[DFT-PBEsol] V4CoOs3 (Im-3m): MAE density (easy axis if positive) = 0.000 MJ/m³, local orbital moment on the most magnetic species = 0.063 Bohr magnetons, VCo–VOs mixing energy (Pm-3m endmembers as reference) = -17.27 meV per atom, isotropic Poisson ratio (VRH) = 0.329, longitudinal sound velocity v_l (polycrystalline) = 5.769 km/s, isotropic aggregate V_S = 2.913 km/s